Calculated properties

compound, symmetry, theory, remark, result
CaY6Si2S14, P3, HSE06 hybrid DFT, -, "computed smallest direct band-gap energy Eg,dir 3.21 eV"
CaBa2Cl6, "Immm, no. 71", HSE06 hybrid DFT, -, "computed smallest direct band-gap energy Eg,dir 6.54 eV; computed E_gap with SO coupling 6.54 eV"
CdTbFrSe3, "Cmcm, no. 63", HSE06 hybrid DFT, 4f levels left out, "computed smallest direct band-gap energy Eg,dir 2.95 eV; computed E_gap with SO coupling 2.82 eV; computed min. direct gap (incl. SOC) 2.82 eV"
AuSrO2, "C2/m, no. 12", PBE0, -, "computed smallest direct band-gap energy Eg,dir 3.84 eV; computed E_gap with SO coupling 3.70 eV; density 8.30 g/cm^3"